Compound & Space group & System & Theory & Remark & Result & expt. \\
\hline
CsCl-type NdZn(110) on a tetragonal ZnF$_2$(100) substrate & - & - & r²SCAN+rVV10 & - & closest atomic contact across the interface 2.26 Å; potential step due to the interface dipole -1.38 eV & - \\
RuNi$_3$Cu$_4$ & Cmm2 & +2.25% shear deformation between [010] and [100] & PBEsol+DMFT & - & long-time d-shell moment in the paramagnet (maximum over sites) 0.438 μ_B; maximum short-time (τ = 0) d-shell moment 1.519 μ_B; effective mass enhancement 1.778 & - \\
V$_6$CoSn & Pm$\bar{3}$ & - & DFT-r2SCAN & - & abs(m$_{spin}$) on Co (SOC) 1.34 μ_B; net spin magnetisation including spin-orbit coupling 0.00 μB per formula unit & - \\
ramanite-(Cs) (CsB$_5$O$_6$(OH)$_4$·2H$_2$O) & - & - & DFT-HSE06 & - & calculated bandgap 7.63 eV & - \\
Zr$_4$CuP & P4/mcc & - & DFT-r2SCAN & - & resistivity at 300 K with current parallel to a 87 micro-ohm cm; ρ$_c$(300 K) 43 micro-ohm cm & - \\
Co$_2$Pd$_5$AlS$_2$ & I4/mmm & double counting: fixed, bands: pbesol, kelvin: 600 & PBEsol+DMFT at 600 K with a fixed double counting, paramagnetic & - & DMFT spectral gap in the paramagnetic state 0.0 eV; m*/m$_{band}$ (DMFT) 1.59; coefficient of the T-linear electronic heat capacity per formula unit in DMFT 37.4 mJ/(mol K²); max. long-lived local moment m$_z$ (DMFT, PM phase) 0.53 μ_B; largest single-axis instantaneous local moment from dynamical mean-field theory 1.54 μ_B & - \\
VOBr$_2$ (vanadium oxydibromide) & Immm & two-dimensional (2D) nanosheet, 3-layer & r²SCAN+D3(BJ) & - & energy of cleavage 0.28 J/m^2 & - \\
Ta$_2$WGe$_6$ & C222 & - & DFT-r2SCAN & - & calculated SOC-corrected band gap 0.00 eV & - \\
Ag$_2$TiF$_6$ (silver hexafluorotitanate) & P$\bar{3}$1m & - & DFT-r2SCAN & - & atomic volume 14.4 Å³ per atom & - \\
Pb$_2$ScTaO$_6$ (lead scandium tantalate) & P4/mmm & - & PBEsol0 & - & calculated lowest direct band-gap energy E$_{dir}$ 3.824 eV & - \\
Ag$_4$Mn$_3$Te$_8$ & R$\bar{3}$m & - & r²SCAN+rVV10 & - & ⟨q$_{Bader}$⟩(Ag) 0.16 e; ⟨q$_{Bader}$⟩(Mn) 0.94 e; ⟨q$_{Bader}$⟩(Te) -0.43 e & - \\
AuGaO$_2$ & P6$_3$/mmc & - & DFT-r2SCAN & - & D$_{calc}$ 10.26 g cm⁻³; average nearest-neighbor distance 2.023 Å; length of lattice vector a 3.009 Å; lattice parameter c 12.33 Å; average Au-site bond length (2 nearest neighbors) 2.092 Å & - \\
2-manganese tetraphosphide & - & -1% biaxial strain parallel to (010) & DD-RSH-CAM & doubtful: the k-points may have missed a band edge, or a crossing of bands & calculated bandgap 1.91 eV & unstrained MnP4 (monoclinic 8-layer (8L), C2/c): band gap = 0.28 eV (single crystal, thermal gap, twice the resistivity activation energy, resistivity vs temperature) \\
tellurantimony (antimony(III) telluride) & - & Cr in an interstitial position (Cr$_{i}$) & DFT-HSE06 & further charges may be stable & free-to-bound emission linewidth at 300 K (electron capture in charge state +2) 0.16 eV & - \\
(11$\bar{2}$1)-oriented omega-hafnium surface & - & - & DFT-r2SCAN & - & work function Φ 3.46 eV & Hf (P63/mmc): work function = 3.9 eV (commercially pure, 0.2-3% Zr) \\
HgZnF$_5$ & C2/c & - & DFT-r2SCAN & - & density of states at the Fermi level with spin-orbit coupling 0.35 per eV per atom & - \\
Cs$_2$Pu$_3$O$_8$(TeO$_3$)$_2$ & P$\bar{1}$ & - & r²SCAN shifted to the HSE06 gap & - & static refractive index n(0) 1.91; high-frequency dielectric constant ε$_∞$ 3.65; index of refraction n for 589 nm light 1.98; optical anisotropy Δn in the long-wavelength limit 0.121; Δn at 589 nm 0.151; ν$_d$ 13 & - \\
NaRuMo2O8 & C2/m & - & r²SCAN+U & - & site-resolved magnetic moment (Ru) 0.63 μ_B & - \\
Hf$_5$MoZn$_4$ & P4/mmm & - & DFT-r2SCAN & metallic, and in good metals electrons carry most of the heat & B/G 2.14; longitudinal wave velocity 4.26 km s⁻¹; transverse sound velocity 2.28 km s⁻¹; Debye-averaged speed of sound 2.55 km s⁻¹; T$_D$ 290 K; minimum lattice thermal conductivity 0.72 W/mK & - \\
CaY$_2$Al & Immm & - & DFT-r2SCAN & - & atomic volume 29.9 Å³ per atom & - \\
Hf$_2$MnCo & Fm$\bar{3}$m & - & DFT-r2SCAN & - & abs(m$_{spin}$) on Mn (SOC) 0.47 μ_B; abs(m$_{spin}$) on Co (SOC) 1.15 μ_B & - \\
Y4GeN3 & P63/mmc & - & DFT-r2SCAN & - & formation energy -1.64 eV per atom & - \\
C16H14ClNO3S & P1 & - & r²SCAN+rVV10 & - & bulk modulus B$_0$ 13 GPa & - \\
I41/amd Sn(101) on Ia-3 Dy2O3(110) & - & - & r²SCAN+rVV10 with HSE06 band edges & this method failed a lab check: a barrier's change between two metals on one substrate; 4f levels left out & electron injection barrier 1.68 eV; hole injection barrier 3.81 eV & - \\